Computed values

compound & symmetry & method & result \\
\hline
Ca5In2Ge & I4/mcm & DFT-r2SCAN & E_above_hull 116 meV per atom; E_coh 2.86 eV/atom; DOS at the Fermi level 0.65 per eV per atom; γ_band 12.32 mJ/(mol K²); mass density 3.36 g/cm³ \\
Zr2IrPt3Si4 & P-4m2 & DFT-r2SCAN & E_above_hull 40 meV per atom; E_coh 6.43 eV/atom; DOS at the Fermi level 0.16 per eV per atom; γ_band 3.8 mJ/(mol K²); mass density 11.15 g/cm³; heat of formation with spin-orbit effects included -1.005 eV/atom \\
orthorhombic Ca6As3O & Cmc21 & r2SCAN+rVV10 & E_above_hull 131 meV per atom; E_coh 4.14 eV/atom; DOS at the Fermi level 0.31 per eV per atom; γ_band 7.2 mJ/(mol K²); mass density 2.95 g/cm³ \\
orthorhombic titanium vanadium silicide (Ti2VSi6) & C222 & DFT-r2SCAN & E_above_hull 27 meV per atom; E_coh 5.16 eV/atom; DOS at the Fermi level 0.31 per eV per atom; γ_band 6.57 mJ/(mol K²); mass density 4.32 g/cm³ \\